DFT results

formula, space group, functional, remark, result
Zr3SeS5, "R3, rhombohedral", optB88-vdW, -, cell volume V (hexagonal axes) 624.9 Å³; number of atoms in the cell 27
Pd4W, "I4/m, tetragonal", r2SCAN+rVV10, -, cell volume V 146.3 Å³; number of atoms in the cell 10
Cu32Ba16O31Se, "Imm2, orthorhombic", HSE06, -, cell volume V 2728 Å³; number of formula units Z 2; volume per atom 17.05 Å³
α-tungsten disilicide, -, GGA-PBEsol, -, cell volume V (6 atoms) 80.27 Å³
La3Cu3Sb4, I-43d, r²SCAN, -, cell volume V (40 atoms) 966.8 Å³
Ti2Te, I4/mmm, GGA-PBEsol, -, cell volume V (6 atoms) 106.2 Å³; volume per atom 17.69 Å³
Ag2V, "P6/mmm, hexagonal", SevenNet-0 (machine-learned potential), not the ground state, cell volume V (Z = 1) 50.27 Å³
Heusler SnZrPd2, -, MS2, -, cell volume V 284.8 Å³; number of atoms in the cell 16
Al4Na11KF24, "R3, rhombohedral", r²SCAN, -, cell volume V (hexagonal axes) 1444 Å³; number of formula units Z 3
Mg2Cd2ZnS5, Cm, SevenNet-l3i5 (machine-learned potential), -, cell volume V 472.5 Å³; number of formula units Z 2
MgCd6S7, "R3m, rhombohedral", GGA-PBEsol, -, cell volume V (hexagonal axes) 1024 Å³; number of atoms in the cell 42
Ni4PtRuSi6, "Pmm2, orthorhombic", HSE06, -, cell volume V 145.4 Å³; number of atoms in the cell 12; volume per atom 12.12 Å³